Simulation summary

compound	space group	method	remark	result
K2GdAlSe4	I-42m	r²SCAN+rVV10	-	unit cell volume 437.6 Å³; number of formula units Z 2; volume per atom 27.35 Å³
Mn2Fe4Ni	Imm2	PBEsol	doubtful: it relaxed to a cell whose proportions differ from the given one's by over 8%	unit cell volume 145.3 Å³; number of atoms in the cell 14
AuPO4	I-4	PBEsol	-	unit cell volume 150.5 Å³; number of atoms in the cell 12; volume per atom 12.54 Å³
MgCd3Hg2Se6	P3m1	N12	-	unit cell volume 340.7 Å³; number of atoms in the cell 12; volume per atom 28.39 Å³
CsCaCO3F	P-6m2	SevenNet-0 (machine-learned potential)	-	unit cell volume (Z = 1) 117.7 Å³; volume per atom 16.81 Å³
TiPtNiHg	I-4m2	PBEsol	-	unit cell volume (8 atoms) 119.2 Å³
YCu2GeP	I4mm	r²SCAN	-	unit cell volume (Z = 2) 159.3 Å³
Sr6PoSe5	C2/m	r²SCAN+rVV10	-	unit cell volume (Z = 2) 764.9 Å³